First-principles data

| Formula | Symmetry | System | Theory | Remark | Result |
|---|---|---|---|---|---|
| C14H15NO6 | P-1 | - | r²SCAN+rVV10 | - | energy of formation -0.27 eV per atom |
| amorphous Hf70Ti30 oxide | - | - | r²SCAN with HSE06's shift | a learned potential made the glass | theoretical Tauc gap 4.342 eV; refractive index at 633 nm 2.150 |
| AgCu2PSe4 | I-42m | positive charge carriers (holes) | HSE06 + SOC | - | Seebeck coefficient at 300 K (doping 1e+18 per cm³) 411 μV/K; Seebeck coefficient at 300 K (doping 1e+19 per cm³) 233 μV/K; Seebeck coefficient at 300 K (doping 1e+20 per cm³) 142 μV/K; Seebeck coefficient at 300 K (doping 1e+21 per cm³) 75 μV/K |
| Cu2HgSiS4 | Pmn2_1 | - | DFT (r2SCAN) | signs depend on the cell's orientation | piezoelectric strain coefficient (d15) 13.0 pC/N; piezoelectric strain coefficient (d24) 4.9 pC/N; piezoelectric strain coefficient (d31) 1.9 pC/N; piezoelectric strain coefficient (d32) 3.6 pC/N; piezoelectric strain coefficient (d33) -4.7 pC/N |
| fluorite CaF2 | - | complex formed by a calcium monovacancy and a fluorine monovacancy | hybrid DFT (HSE06) | the host may rearrange around v_Ca–v_F(+1); the host may rearrange around v_Ca(0) | binding energy (positive if they attract) (v_Ca(0) + v_F(+1) → v_Ca–v_F(+1)) 0.61 eV |
| AuGe | P6_3/mmc | - | DFT-PBEsol | - | resistivity at 300 K 22.1 μΩ cm |
| HfNb3C4 | Cmmm | - | DFT (r2SCAN) | - | wavelength (dip in reflectance) 480 nm; reflectance (dip in reflectance) 33 % |
| antiperovskite Sr3SnO | - | conduction-band electrons | HSE06 + SOC | - | highest power factor over relaxation time (300 K) 3.0 ×10¹⁰ W/(m K² s); highest power factor over relaxation time (600 K) 9.8 ×10¹⁰ W/(m K² s); highest power factor over relaxation time (900 K) 18 ×10¹⁰ W/(m K² s) |
| Mg2SbO2(AsO4) | Cmcm | - | r²SCAN shifted to the HSE06 gap | - | refractive index at 589 nm (along a) 1.88; refractive index at 589 nm (along b) 1.82; refractive index at 589 nm (along c) 1.91 |
| BeZnTe2 | I-42d | (110) surface, 6.2 Å film | hybrid DFT (HSE06) | - | theoretical band gap 2.25 eV |
| AgBSe2 | I-42d | - | r²SCANh | - | theoretical least direct gap 2.69 eV; theoretical band gap with spin-orbit coupling 2.66 eV; density 6.03 g/cm³; energy above competing phases 46 meV/atom |
| MgInSi | P2_1/m | - | DFT (r2SCAN) | - | interband ε2 (0.5 eV) 34; interband ε2 (0.75 eV) 38; interband ε2 (1 eV) 39; interband ε2 (1.25 eV) 26; interband ε2 (1.5 eV) 21; interband ε2 (2 eV) 21 |
| Mg4Bi2O | I4/mmm | - | TPSSh | - | theoretical smallest direct gap 1.171 eV |
| Sr6NiRu2O12 | C2/m | - | r²SCAN+U shifted to the HSE06 gap | - | refractive index at long wavelengths 2.32; electronic permittivity 5.36; refractive index at 589 nm 2.60; birefringence at long wavelengths 0.152; birefringence at 589 nm 0.316; onset of direct absorption at 1 per μm 2.28 eV |
| MgHgSeS | R3m | - | r²SCAN+rVV10 | - | field gradient Vzz (Mg) 0.55 ×10²¹ V/m²; field gradient's asymmetry (Mg) 0.00; quadrupole coupling size (Mg) 2.64 MHz; highest NQR line (Mg) 0.791 MHz; field gradient Vzz (Se) -6.94 ×10²¹ V/m²; field gradient's asymmetry (Se) 0.00 |
| Cs2TiGe3O9 | P6_3/m | T = 300 K | DFT (r2SCAN) | - | lattice thermal conductivity (a) 1.7 W/(m K); lattice thermal conductivity (b) 1.7 W/(m K); lattice thermal conductivity (c) 2.6 W/(m K) |
| CuCl-IV | - | - | r²SCAN + SOC | The undoped crystal's own electrons and holes change the coefficient by 10 μV/K or more up to 10¹⁸ per cm³ at 600 K and up to 10¹⁹ at 900 K, and the second set's often at heavier doping and lower temperature too. Those values, of which some even have their sign reversed, hang on the gap, and on giving electrons and holes the same relaxation time. r2SCAN usually makes a gap too narrow. HSE06 gives these bands a gap of 2.13 eV | undoped carriers of each sign (600 K) 4.1e+16 per cm³; undoped carriers of each sign (900 K) 1.1e+18 per cm³ |
| BiAuO3 | Pnma | - | r²SCAN+rVV10 | - | hole mass (along b) 2.8 m_e; hole mass (along c) 3.1 m_e; hole mass (along a) 4.5 m_e |
| Y6PtZn5 | Cmmm | - | DFT (r2SCAN) | - | mean Bader charge (Y) 1.54 e; mean Bader charge (Pt) -2.39 e; mean Bader charge (Zn) -1.37 e |
| Rb2KCeCl8 | P-1 | - | r²SCAN+rVV10 | - | net moment 0.08 μB per atom |
| AuZn3 | Pm-3m | - | AM05+SOC | - | density of states within about 0.2 eV of the Fermi level 0.248 states/eV per atom; mean Fermi velocity 13.01 10⁵ m/s |
| BaZr3O4F6 | Fm-3m | - | DFT (r2SCAN) | - | energy above hull 0.0 meV/atom; cohesive energy 6.55 eV/atom; density 5.83 g/cm³ |
| SrIn2GeSi | P3m1 | - | DFT (r2SCAN) | - | permittivity at 633 nm (ε1) 17; permittivity at 633 nm (ε2) 20 |
| Ir5CoAl4 | P4/mmm | - | SOGGA11 | - | density of states within about 0.2 eV of the Fermi level 0.490 states/eV per atom; spin polarisation near the Fermi level -56.77 %; largest spin moment on one atom 2.063 μB |
| MgCd4S5 | I-4 | - | r²SCAN+rVV10 and r²SCAN | signs depend on the cell's orientation | piezoelectric strain coefficient (d14) 10.8 pC/N; piezoelectric strain coefficient (d15) 7.9 pC/N; piezoelectric strain coefficient (d31) 4.0 pC/N; piezoelectric strain coefficient (d36) 10.8 pC/N |
| KNaNdNbO5(101) surface | P4/nmm | Na-terminated, with 2 O beneath, from the bulk band edges | DFT (r2SCAN) | 4f levels left out | surface electron affinity 0.61 eV |
| HfRuGe | P-62m | - | DFT (r2SCAN) | - | reflectance (450 nm) 49 %; reflectance (550 nm) 50 %; reflectance (633 nm) 49 %; reflectance (650 nm) 48 % |
| La3NiC4 | C2/m | - | DFT (r2SCAN) | - | interband ε2 (3 eV) 6.9; interband ε2 (5 eV) 5.2 |
| As(0001)/monolayer PtSe2 | - | - | r²SCAN+rVV10 with HSE06 band edges | this method failed a lab check: a barrier's change between two contacts, against spectra | electron barrier 0.361 eV; hole barrier 1.38 eV |
| LaPd4Al3 | C2/m | +1% (0001) biaxial strain | hybrid DFT (HSE06) | - | density of states within about 0.2 eV of the Fermi level 0.377 states/eV per atom |
| Ca2MgS3 | Cc | - | DFT-PBEsol | - | lowest optical phonon at the zone centre (negative if imaginary) 47.84 cm⁻¹; mean electronic relative permittivity 3.887; long-wavelength refractive index (mean over directions) 1.971 |
| MgNiSi2 | Cmcm | - | DFT (r2SCAN) | - | reflectance (450 nm) 57 %; reflectance (550 nm) 60 %; reflectance (633 nm) 60 %; reflectance (650 nm) 60 % |